Computed values

monoclinic HfO2 (P21/c), Y on Hf's site next to interstitial Cu by HSE06 => metastable ε(0/-) − E$_v$ 5.19 eV, metastable E$_c$ − ε(0/-) 0.50 eV, metastable ε(-/2-) − E$_v$ 4.86 eV, metastable E$_c$ − ε(-/2-) 0.83 eV